Calculated properties

Within GGA-PBEsol, BaPdC2O6 in R-3m, no. 166 is found to have a unit cell volume (hexagonal axes) of 380.0 Å³ and a number of atoms in the cell of 30.
indium(II) telluride in P-6m2, no. 187 was studied in DFT-LDA, where its unit cell volume equals 269.5 Å³ and its number of atoms in the cell equals 8.
Pb2SbVO6 in Amm2, no. 38 was studied in GGA-PBEsol, where its unit cell volume equals 257.8 Å³ and its number of formula units Z equals 2.
Within GGA-PBEsol, MgInAlSe2S2 in C2, no. 5 is found to have a unit cell volume (Z = 2) of 350.9 Å³.